Computed values

formula & symmetry & theory & energy above competing phases [meV/atom] & states at Fermi level [per eV per atom] \\
\hline
IrCuAl2 & Fm-3m & r2SCAN+rVV10 & 86 & 0.34 \\